Simulation summary

Formula	Space group	experiment	Method	Result
KHS	#11	KHS (B22, R-3m): density = 1.71 g/cm³	rev-vdW-DF2	density 1.77 g/cm³; energy above competing phases -119 meV/atom
SnTiCr$_2$O$_8$	#44	-	r²SCAN+U	density 5.31 g/cm³; states at Fermi level 0.025 per eV per atom